CuNi2Sc3 (P4/mmm, no. 123) / r2SCAN / shear modulus: 44.4 GPa / Young's modulus: 117 GPa / Poisson ratio: 0.32 / density: 5.45 g/cm³ / hydrostatic bulk modulus: 109 GPa / universal anisotropy index: 0.08
InSr3P3 (Pnma, no. 62) / r2SCAN+rVV10 / shear modulus: 28.4 GPa / Young's modulus: 70.5 GPa / Poisson ratio: 0.24 / density: 4.08 g/cm³ / hydrostatic bulk modulus: 44.9 GPa / universal anisotropy index: 0.25; vs lab value: density 4.06 g/cm³ (orthorhombic, X-ray density)
AgCu7 (Fm-3m, no. 225) / r2SCAN / shear modulus: 45 GPa / Young's modulus: 122 GPa
Bi2YO4Cl (P4/mmm, no. 123) / r2SCAN / shear modulus: 40.8 GPa / Young's modulus: 104 GPa / Poisson ratio: 0.28 / density: 7.52 g/cm³ / hydrostatic bulk modulus: 69.5 GPa / universal anisotropy index: 2.0
Au2Pd9Sc (P4/mmm, no. 123) / r2SCAN / shear modulus: 49.9 GPa / Young's modulus: 137 GPa / Poisson ratio: 0.37 / density: 12.4 g/cm³ / hydrostatic bulk modulus: 171 GPa / universal anisotropy index: 1.4
Sc15AuBi16S48 (R3, no. 146) / r2SCAN / shear modulus: 25 GPa / Young's modulus: 67 GPa
Ag2GaSbS4 (Pmn21) / r2SCAN / shear modulus: 16.6 GPa / Young's modulus: 44.5 GPa / Poisson ratio: 0.34 / density: 4.80 g/cm³ / hydrostatic bulk modulus: 44.4 GPa / universal anisotropy index: 1.7
ScLaGeTe (P42/mmc, no. 131) / r2SCAN / shear modulus: 33 GPa / Young's modulus: 82 GPa
Ga8Cu3Mg3 (Immm, no. 71) / r2SCAN / shear modulus: 36.6 GPa / Young's modulus: 95.1 GPa / Poisson ratio: 0.30 / density: 5.98 g/cm³ / hydrostatic bulk modulus: 78.1 GPa / universal anisotropy index: 0.46
Nb2LaBa3O9 (P-3m1, no. 164) / r2SCAN / shear modulus: 61.3 GPa / Young's modulus: 159 GPa / Poisson ratio: 0.29 / density: 6.25 g/cm³ / hydrostatic bulk modulus: 126 GPa / universal anisotropy index: 0.68
Al2PtBa (Cmcm, no. 63) / r2SCAN / shear modulus: 29.6 GPa / Young's modulus: 76.5 GPa / Poisson ratio: 0.29 / density: 6.55 g/cm³ / hydrostatic bulk modulus: 60.1 GPa / universal anisotropy index: 1.5
IrZnLa2O6 (P21/c, no. 14) / r2SCAN / shear modulus: 49.7 GPa / Young's modulus: 136 GPa / Poisson ratio: 0.37 / density: 8.32 g/cm³ / hydrostatic bulk modulus: 168 GPa / universal anisotropy index: 0.67
NiV4GeC2 (P-6m2, no. 187) / r2SCAN / shear modulus: 102 GPa / Young's modulus: 263 GPa / Poisson ratio: 0.29 / density: 6.62 g/cm³ / hydrostatic bulk modulus: 214 GPa / universal anisotropy index: 0.06
La4N2Se3 (C2/c, no. 15) / r2SCAN+rVV10 / shear modulus: 33.5 GPa / Young's modulus: 86.3 GPa / Poisson ratio: 0.29 / density: 6.01 g/cm³ / hydrostatic bulk modulus: 66.5 GPa / universal anisotropy index: 0.45
Zr5ScN6 (C2/m, no. 12) / r2SCAN / shear modulus: 162 GPa / Young's modulus: 402 GPa / Poisson ratio: 0.24 / density: 6.79 g/cm³ / hydrostatic bulk modulus: 256 GPa / universal anisotropy index: 0.22
CaSi(BO3)2 (R-3) / r2SCAN / shear modulus: 83.6 GPa / Young's modulus: 212 GPa / Poisson ratio: 0.27 / density: 3.27 g/cm³ / hydrostatic bulk modulus: 142 GPa / universal anisotropy index: 2.3
Ga3Ca4Ge (Pmm2, no. 25) / r2SCAN / shear modulus: 29.6 GPa / Young's modulus: 72.4 GPa / Poisson ratio: 0.22 / density: 3.55 g/cm³ / hydrostatic bulk modulus: 42.8 GPa / universal anisotropy index: 0.35
BaMgAl2Si (Imm2) / r2SCAN / shear modulus: 39.6 GPa / Young's modulus: 95.3 GPa / Poisson ratio: 0.20 / density: 3.42 g/cm³ / hydrostatic bulk modulus: 52.9 GPa / universal anisotropy index: 0.20
Al3Fe4Si (P4/mmm, no. 123) / r2SCAN / shear modulus: 108 GPa / Young's modulus: 266 GPa / Poisson ratio: 0.23 / density: 5.82 g/cm³ / hydrostatic bulk modulus: 165 GPa / universal anisotropy index: 0.37
Fe2CaC2 (Fddd, no. 70) / r2SCAN / shear modulus: 94.8 GPa / Young's modulus: 247 GPa / Poisson ratio: 0.30 / density: 5.32 g/cm³ / hydrostatic bulk modulus: 209 GPa / universal anisotropy index: 0.39
IrRhMn2 (I4/mmm, no. 139) / r2SCAN / shear modulus: 125 GPa / Young's modulus: 309 GPa / Poisson ratio: 0.24 / density: 12.4 g/cm³ / hydrostatic bulk modulus: 198 GPa / universal anisotropy index: 0.83
InTlO4H2 (R-3m, no. 166) / r2SCAN+rVV10 / shear modulus: 31 GPa / Young's modulus: 88 GPa
Ca5CuGa4 (P4/mmm) / r2SCAN / shear modulus: 27.4 GPa / Young's modulus: 67.5 GPa / Poisson ratio: 0.23 / density: 3.78 g/cm³ / hydrostatic bulk modulus: 42.1 GPa / universal anisotropy index: 1.0
SnInPt2Ba (P21/m, no. 11) / r2SCAN / shear modulus: 17.8 GPa / Young's modulus: 49.9 GPa / Poisson ratio: 0.40 / density: 10.4 g/cm³ / hydrostatic bulk modulus: 85.8 GPa / universal anisotropy index: 2.2